Calculated properties

| compound | symmetry | functional | theoretical band gap [eV] |
|---|---|---|---|
| Ca$_{5}$MnSe$_{6}$ | C2/m | HSE | 2.97 |